the RPA on formation and cohesion (on r2SCAN's orbitals) predicts that Ga3AlN4 (space group Pmn21) has a RPA formation energy of -0.88 eV/atom and a RPA cohesive energy of 4.69 eV/atom.
r2SCAN+rVV10 with HSE06 band edges gives Cu3Au(111) on CaTiO3(100) (orthorhombic perovskite structure) a barrier height ΦBn of 0.27 eV.
r2SCAN + spin-orbit coupling predicts that electrons in TiRuSi (space group Pnma) (remark: The undoped crystal's own electrons and holes change the coefficient by 10 μV/K or more up to 10²¹ per cm³ at 300 K, up to 10²¹ at 600 K and up to 10²¹ at 900 K, and the second set's often at heavier doping and lower temperature too. Those values hang on the overlap, and on giving electrons and holes the same relaxation time. HSE06 gives these bands no gap) has a maximum power factor per unit relaxation time (PF/τ) at 300 K of 6.0 ×10¹⁰ W/(m K² s), a maximum power factor per unit relaxation time (PF/τ) at 600 K of 15 ×10¹⁰ W/(m K² s) and a maximum power factor per unit relaxation time (PF/τ) at 900 K of 12 ×10¹⁰ W/(m K² s).
r²SCAN gives the (211) surface of HfZn3 (space group I4/mmm) (remark: perhaps lowered by a distortion) a specific surface energy of 1.7 J/m².
r2SCANh gives B-diniobium pentoxide a static k value of 34. Experiment gives Nb2O5 (amorphous) a static permittivity of 40.
HSE predicts that orthorhombic FrKAu2 (space group Amm2, no. 38) has a calculated bandgap of 0.1 eV.
r2SCAN+U gives monoclinic Ba3CrTi2O9 (space group C2/m, no. 12) a hole mass 2° off [10−1] of 3.3 m₀, a hole effective mass along the b axis of 6.0 m₀ and a hole mass 17° off [101] of 7.7 m₀.
r²SCAN predicts that trigonal RbVWO6 (space group P312, no. 149) has a rubidium electric field gradient (Vzz) of -3.02 ×10²¹ V/m², a rubidium electric field gradient (EFG) asymmetry parameter of 0.00, a Rb quadrupolar coupling constant CQ (absolute value) of 9.74 MHz, a highest ν_NQR(Rb) of 4.87 MHz, a vanadium electric field gradient (Vzz) of -3.59 ×10²¹ V/m² and a vanadium electric field gradient (EFG) asymmetry parameter of 0.00.
r²SCAN gives Cd3BeO4 (space group Pmn21) a mean force-constant self-term for Cd of 151 N/m, a mean force-constant self-term for Be of 203 N/m and a mean force-constant self-term for O of 188 N/m.
AM05 predicts that monoclinic NaC2Se2 (space group C2/m, no. 12) has a lowest ω_opt(Γ) (< 0 if imaginary) of 40.52 1/cm.
r2SCAN+rVV10 gives monoclinic Tl2Cd(TeO3)2 (space group C2/m, no. 12) an effective mass of holes along c* of 0.71 m₀, a hole effective mass along the b axis of 2.1 m₀ and a hole effective mass along [100] of 3.9 m₀.
r2SCAN+U predicts that orthorhombic Al2VO4 (space group Cmcm, no. 63) has a ΔEf of -3.0 eV/atom.